Computed values

| Formula | Functional | Result |
|---|---|---|
| BaZr0.75Sn0.25O3/BaZrO3 interface on a (001) BaZrO3 substrate | a dielectric-dependent hybrid+SOC | E_v(BaZr0.75Sn0.25O3) - E_v(BaZrO3) -0.049 eV; theoretical bandgap of BaZr0.75Sn0.25O3 5.405 eV; theoretical bandgap of BaZrO3 5.163 eV |
| LaGa0.75In0.25O3/KNbO3 interface on a (001) SrTiO3 substrate | a dielectric-dependent hybrid+SOC | E_v(LaGa0.75In0.25O3) - E_v(KNbO3) 0.051 eV; theoretical bandgap of LaGa0.75In0.25O3 5.604 eV; theoretical bandgap of KNbO3 2.983 eV |